derived from the RPA on the volume (on r2SCAN's orbitals) run on FeB-type hafnium monosilicide (space group Pnma, No. 62) finished: density by the RPA = 10.17 g/cm³ [lab value: density = 10.27 g/cm³ (FeB type)]